Task: estimate the DFT-PBE result for lonsdaleite (carbon).
Answer: unit cell volume (4 atoms) 22.85 Å³

Task: estimate the DFT-HSE06 result for Y3CNF2 (space group R3m, No. 160).
Answer: unit cell volume (hexagonal axes) 309.8 Å³, number of atoms in the cell 21 and volume per atom 14.75 Å³

Q: What does DFT-r2SCAN give for Y2ZrCo9 (space group R-3m)?
A: The unit cell volume (hexagonal axes, 36 atoms) is 510.1 Å³.

Task: estimate the RPBE result for ScAu (space group Pm-3m, No. 221).
Answer: unit cell volume 40.66 Å³ and number of atoms in the cell 2

Task: estimate the DFT (LDA) result for RbIrS2 (space group P-3m1, No. 164).
Answer: unit cell volume 81.45 Å³ and number of atoms in the cell 4

Task: estimate the DFT-r2SCAN result for SrGeOSe2 (space group P212121, No. 19).
Answer: unit cell volume (20 atoms) 498.3 Å³ and volume per atom 24.92 Å³

Q: What does vdW-DF2 give for rock-salt KCl (space group Fm-3m)?
A: The unit cell volume is 253.0 Å³ and the number of formula units Z is 4.

Task: estimate the r2SCAN+rVV10 result for Mg3TeS2 (space group Cmc21).
Answer: unit cell volume 614.9 Å³ and number of atoms in the cell 24